First-principles data

compound & symmetry & system & theory & remark & result \\
\hline
monoclinic Na$_{2}$CdHfO$_{4}$ & P2/m & - & r²SCAN+SOC & - & valence spin splitting 0.00 meV; valence spin splitting coefficient α 0.00 eV Å; conduction spin splitting 0.00 meV; conduction spin splitting coefficient α 0.00 eV Å \\
orthorhombic NbRuPdPt & Pmmm & - & DFT-r2SCAN & - & mean interband ε2 from 800 to 2500 nm 45 \\
ZrTiSb & P4/nmm & - & DFT-r2SCAN & - & states at the Fermi level 0.56 per eV per atom \\
GaAlF6 & R-3 & electrons & HSE06+SOC & - & Seebeck coefficient at 900 K (doping 1e+18 per cm³) -563 μV/K; Seebeck coefficient at 900 K (doping 1e+19 per cm³) -366 μV/K; Seebeck coefficient at 900 K (doping 1e+20 per cm³) -179 μV/K \\
full-Heusler Co$_{2}$FeGa(100)/cubic lead titanate (100) interface & - & - & r²SCAN+rVV10 with HSE06 band edges & this method failed a lab check: a barrier's change between two metals on one substrate & electron barrier 0.43 eV; hole barrier 2.28 eV \\
triclinic C$_{8}$H$_{6}$ClNO$_{4}$ & P-1 & - & r²SCAN+rVV10 & - & quadrupole coupling size (Cl) 73.2 MHz; highest NQR line (Cl) 36.9 MHz \\
hexagonal Mg$_{4}$IrPdIn$_{2}$ & P-6m2 & - & DFT-r2SCAN & - & interband ε2 (3 eV) 10; interband ε2 (5 eV) 5.1 \\
orthorhombic Ti$_{2}$Pd$_{2}$Pt & Cmcm & - & DFT-r2SCAN & - & states at the Fermi level 0.60 per eV per atom \\
CsBiCdBr6 & P312 & - & r²SCAN+rVV10 & - & electron density of states mass 2.0 m_e; effective density of conduction states at 300 K 7.3e+19 per cm³; distance to the next conduction band 0.28 eV; hole mass 26 m_e; hole density of states mass 19 m_e; effective density of valence states at 300 K 2e+21 per cm³ \\
trigonal BaPdCr$_{2}$O$_{8}$ & P-3 & - & DFT-r2SCAN & - & hole mass (in the ab plane) 2.8 m_e; hole mass (along c) 4.4 m_e \\
monoclinic Co$_{2}$Ni$_{3}$Rh$_{2}$ & C2/m & - & DFT-r2SCAN & - & formation energy 0.03 eV per atom \\
orthorhombic Mg$_{2}$Pd$_{5}$Zn & Pbam & - & DFT-r2SCAN & - & mean interband ε2 from 800 to 2500 nm 39 \\
orthorhombic KCuHfS$_{3}$ & Cmcm & (010) facet & DFT-r2SCAN & - & surface ionization energy 1.99 eV \\
orthorhombic CaCuScTe$_{3}$ & Pnma & - & r²SCAN+rVV10 & - & hole mass (along b) 0.20 m_e; hole mass (along c) 1.1 m_e; hole mass (along a) 2.3 m_e \\
tetragonal lanthanum fluoride sulfide (LaSF) & P4/nmm & n-type conduction & r²SCAN+SOC & - & Seebeck coefficient at 300 K (doping 1e+18 per cm³) -413 μV/K; Seebeck coefficient at 300 K (doping 1e+19 per cm³) -221 μV/K; Seebeck coefficient at 300 K (doping 1e+20 per cm³) -73 μV/K \\
triclinic Na$_{2}$LiNiCl$_{6}$ & P1 & - & r²SCAN+U & - & distance to the next valence band of its spin 0.14 eV; distance to the valence top of the other spin 0.21 eV \\